Computed values

We ran r2SCAN+rVV10, averaged at 300 K on CdVO3Cl (space group Pnma) and found that its mean hole mass is 5.51 mₑ.

We ran r2SCAN+rVV10, averaged at 300 K on MgCd7Te8 (space group F-43m) and found that its mean hole mass is 0.62 mₑ.